| formula | space group | system | functional | remark | result |
|---|---|---|---|---|---|
| monoclinic K2Na2Gd4Nb2O13 | C2/c, No. 15 | - | DFT (r2SCAN) | without LO-TO splitting | maximum zone-center phonon frequency (no LO-TO splitting) 812 cm⁻¹ |
| trigonal CoSnTeO6 | P-31c, No. 163 | temp. 600 K | r2SCAN+U | - | phonon frequency below which 50% of the heat is carried for a grain size of 100 nm 85 cm⁻¹; phonon frequency below which 90% of the heat is carried for a grain size of 100 nm 289 cm⁻¹ |